DFT results

W3SiN6 (P-3m1) by DFT (r2SCAN) -> unit-cell volume (Z = 2) 201.8 Å³
tetragonal silver indium bismuth sulfide (AgIn₂BiS₂) (I-4m2) by DFT-PBEsol -> unit-cell volume 337.6 Å³, number of formula units Z 2, volume per atom 28.13 Å³
orthorhombic rhodium nickel tin germanide (Rh₈Ni₆SnGe) (Cmmm) by MACE-MPA-0 (machine-learned potential) -> unit-cell volume 426.7 Å³, number of formula units Z 2
In2AlN3 (P3m1) by PET-MAD-S 1.6 (machine-learned potential) -> unit-cell volume 82.75 Å³, number of formula units Z 1
Rb2PoI6 (I4/m) by DFT-PBEsol -> unit-cell volume (Z = 2) 775.2 Å³
SnCSi6 (Pmm2) by hybrid DFT (HSE06) -> unit-cell volume (Z = 1) 147.3 Å³
monoclinic Bi₂Sb₂S₃Te₃ (Cm) by MACE-MPA-0+D3(BJ) (machine-learned potential) -> unit-cell volume 576.6 Å³, number of formula units Z 2
sodalite-type Al₆Sr₄O₁₂Te by DFT (r2SCAN) -> unit-cell volume 828.9 Å³, number of formula units Z 2
monoclinic molybdenum tungsten sulfide (MoWS₃) (Pm) by DFT-PBEsol -> unit-cell volume (10 atoms) 159.5 Å³
tetragonal beryllium magnesium oxide (BeMg₃O₄) (I-42m) by DFT (LDA) -> unit-cell volume (Z = 2) 162.6 Å³
Ag5IO6 (R-3c) by revPBE+D3 -> unit-cell volume (hexagonal axes) 987.1 Å³, number of atoms in the cell 72, volume per atom 13.71 Å³
Dy11Ni4In9 (Cmmm) by DFT (r2SCAN) -> unit-cell volume (Z = 2) 1119 Å³
tetragonal zirconium tantalum germanide (Zr₄TaGe₃) (I4/mcm) by DFT (r2SCAN) -> unit-cell volume 605.4 Å³, number of formula units Z 4, volume per atom 18.92 Å³
Cs4Na4PoTe3 (I4mm) by PET-MAD-S 1.6 (machine-learned potential) -> unit-cell volume 974.9 Å³, number of atoms in the cell 24, volume per atom 40.62 Å³
tetragonal tantalum tungsten carbide (TaWC₂) (P4/mmm) by DFT-PBE -> unit-cell volume (Z = 1) 43.44 Å³, volume per atom 10.86 Å³
D023 ZrAl3 (I4/mmm) by revTPSS -> unit-cell volume 273.9 Å³, number of atoms in the cell 16